Computed values

Within r2SCAN, La2Ni4InGa (P-3m1, trigonal) is found to have an ε′(633 nm) of -3.7 and an absorptive part ε2 of the complex permittivity for 633 nm light of 19.
CaPd5Si2 (Immm, orthorhombic) was studied in r2SCAN, where its ε′(633 nm) equals -5.7 and its absorptive part ε2 of the complex permittivity for 633 nm light equals 17.
Within r2SCAN+rVV10, La4PCl5 (C2/m) is found to have an ε′(633 nm) of -0.85 and an absorptive part ε2 of the complex permittivity for 633 nm light of 4.7.
Within r2SCAN, Pd4Cu5Ge (P-1, triclinic) is found to have an ε′(633 nm) of -9.9 and an absorptive part ε2 of the complex permittivity for 633 nm light of 19.
YRhAl4 (Cmcm, orthorhombic) was studied in r2SCAN, where its ε′(633 nm) equals -4.0 and its absorptive part ε2 of the complex permittivity for 633 nm light equals 23.
Within r2SCAN, SrRhPb (C2/m) is found to have an ε′(633 nm) of -4.6 and an absorptive part ε2 of the complex permittivity for 633 nm light of 16.
CaMg2Cu9 (P63/mmc) was studied in r2SCAN, where its ε′(633 nm) equals -14 and its absorptive part ε2 of the complex permittivity for 633 nm light equals 8.7.
Within r2SCAN, Mn3Ni4Ga (I4/mmm) is found to have an ε′(633 nm) of -0.26 and an absorptive part ε2 of the complex permittivity for 633 nm light of 15.
Within r2SCAN, Sr2Au3Ga5 (Ibam, orthorhombic) is found to have an ε′(633 nm) of -11 and an absorptive part ε2 of the complex permittivity for 633 nm light of 19.
Within r2SCAN, PtCuSb4 (P21/c, monoclinic) is found to have an ε′(633 nm) of -1.0 and an absorptive part ε2 of the complex permittivity for 633 nm light of 31.
Ti2Pd3Au6 (C2/m, monoclinic) was studied in r2SCAN, where its ε′(633 nm) equals 11 and its absorptive part ε2 of the complex permittivity for 633 nm light equals 25.
NbMo2Ge6 (C222) was studied in r2SCAN, where its ε′(633 nm) equals 18 and its absorptive part ε2 of the complex permittivity for 633 nm light equals 32.